r2SCAN with spin–orbit coupling run on monoclinic BiSe2 (space group C2/m, monoclinic) (remark: The undoped crystal's own electrons and holes change the coefficient by 10 μV/K or more up to 10¹⁹ per cm³ at 600 K and up to 10²⁰ at 900 K, and the second set's often at heavier doping and lower temperature too. Those values, of which some even have their sign reversed, hang on the gap, and on giving electrons and holes the same relaxation time. r2SCAN usually makes a gap too narrow. HSE06 gives these bands a gap of 0.45 eV) finished: S (undoped, third-best conducting axis, 300 K) = 146 μV K⁻¹, S (undoped, third-best conducting axis, 600 K) = 66 μV K⁻¹, S (undoped, third-best conducting axis, 900 K) = 35 μV K⁻¹
r2SCAN with spin–orbit coupling run on orthorhombic Ga2Se3 (space group Imm2, orthorhombic) (remark: The undoped crystal's own electrons and holes change the coefficient by 10 μV/K or more up to 10¹⁸ per cm³ at 900 K, and the second set's often at heavier doping and lower temperature too. Those values hang on the gap, and on giving electrons and holes the same relaxation time. r2SCAN usually makes a gap too narrow. HSE06 gives these bands a gap of 1.61 eV) finished: Seebeck coefficient Sa of the undoped material at 600 K = -296 μV K⁻¹, Seebeck coefficient Sa of the undoped material at 900 K = -192 μV K⁻¹, undoped thermopower at 600 K with ∇T along b = -904 μV K⁻¹, undoped thermopower at 900 K with ∇T along b = -646 μV K⁻¹, Seebeck tensor component Scc at 600 K without doping = -815 μV K⁻¹, Seebeck tensor component Scc at 900 K without doping = -585 μV K⁻¹
HSE06 with spin–orbit coupling run on defect chalcopyrite HgGa2Se4 finished: Seebeck coefficient Sa of the undoped material at 900 K = -756 μV K⁻¹, Seebeck tensor component Scc at 900 K without doping = -640 μV K⁻¹
r2SCAN with spin–orbit coupling run on rhombohedral HgIn4As4Se (space group R3m, rhombohedral) (remark: The undoped crystal's own electrons and holes change the coefficient by 10 μV/K or more up to 10¹⁹ per cm³ at 300 K, up to 10¹⁹ at 600 K and up to 10²⁰ at 900 K, and the second set's often at heavier doping and lower temperature too. Those values, of which some even have their sign reversed, hang on the gap, and on giving electrons and holes the same relaxation time. r2SCAN can close a real gap) finished: undoped Seebeck coefficient at 600 K = -79 μV K⁻¹, undoped Seebeck coefficient at 900 K = -77 μV K⁻¹
r2SCAN with spin–orbit coupling run on tetragonal Li4SrN2 (space group I41/amd, tetragonal) (remark: The undoped crystal's own electrons and holes change the coefficient by 10 μV/K or more up to 10¹⁸ per cm³ at 900 K, and the second set's often at heavier doping and lower temperature too. Those values hang on the gap, and on giving electrons and holes the same relaxation time. r2SCAN usually makes a gap too narrow. HSE06 gives these bands a gap of 1.83 eV) finished: undoped Seebeck coefficient at 900 K = -690 μV K⁻¹
r2SCAN with spin–orbit coupling run on orthorhombic AgInTeSe (space group I212121, orthorhombic) (remark: The undoped crystal's own electrons and holes change the coefficient by 10 μV/K or more up to 10¹⁸ per cm³ at 600 K and up to 10¹⁹ at 900 K, and the second set's often at heavier doping and lower temperature too. Those values, of which some even have their sign reversed, hang on the gap, and on giving electrons and holes the same relaxation time. r2SCAN usually makes a gap too narrow. HSE06 gives these bands a gap of 0.81 eV) finished: undoped Seebeck coefficient at 300 K = -512 μV K⁻¹, undoped Seebeck coefficient at 600 K = -256 μV K⁻¹, undoped Seebeck coefficient at 900 K = -174 μV K⁻¹
r2SCAN with spin–orbit coupling run on rhombohedral LiScS2 (space group R-3m, rhombohedral) finished: undoped Seebeck coefficient at 900 K = -214 μV K⁻¹
r2SCAN with spin–orbit coupling run on trigonal TlPt2S3 (space group P-3m1, trigonal) (remark: The undoped crystal's own electrons and holes change the coefficient by 10 μV/K or more up to 10¹⁹ per cm³ at 900 K, and the second set's often at heavier doping and lower temperature too. Those values hang on the gap, and on giving electrons and holes the same relaxation time. r2SCAN usually makes a gap too narrow. HSE06 gives these bands a gap of 1.51 eV) finished: undoped Seebeck coefficient at 600 K = -271 μV K⁻¹, undoped Seebeck coefficient at 900 K = -235 μV K⁻¹